Calculated properties

crystal	symmetry	system	method	Ir isomer shift relative to Ir metal [mm/s]
Sc6IrIn5	Immm	193Ir Mössbauer spectrum	DFT (r2SCAN)	1.59
ZnIrTi	#164	193Ir Mössbauer spectrum	DFT (r2SCAN)	1.49
Al3Ir2NiTiHf2	#38	193Ir Mössbauer spectrum	DFT (r2SCAN)	1.49
Mg3Ir2In2	R-3m	193Ir Mössbauer spectrum	DFT (r2SCAN)	0.35